r²SCAN with spin–orbit coupling predicts that BaCuScS₃ (barium copper scandium sulfide) (space group #63) (remark: The undoped crystal's own electrons and holes change the coefficient by 10 μV/K or more up to 10¹⁸ per cm³ at 900 K, and the second set's often at heavier doping and lower temperature too. Those values hang on the gap, and on giving electrons and holes the same relaxation time. r2SCAN usually makes a gap too narrow. HSE06 gives these bands a gap of 1.76 eV) has a 600 K thermoelectric power (TEP) without doping of -155 uV/K and a 900 K thermoelectric power (TEP) without doping of -160 uV/K.
r²SCAN+rVV10 gives Zn2SnSb3 (space group Cc) a ħω_p of 3.50 eV, an rms Fermi velocity ⟨v_F²⟩^(1/2) of 6.35 ×10⁵ m/s, a ρ_0λ product of 27.4 ×10⁻¹⁶ Ω m², a minimum plasma frequency of 3.30 eV, a maximum plasma frequency of 3.75 eV and a resistivity × MFP along the best axis of 23.6 ×10⁻¹⁶ Ω m².